Calculated properties

| compound | space group | functional | slope of ln(magnetic moment) vs. ln(volume) | hydrostatic bulk modulus [GPa] |
|---|---|---|---|---|
| Ba4In2P | I4/mmm | r2SCAN meta-GGA | 3.26 | 24.0 |
| Mn3SiC | Cmcm | r2SCAN meta-GGA | 0.85 | 186 |
| Ti5VIr6 | Immm | r2SCAN meta-GGA | 1.99 | 244 |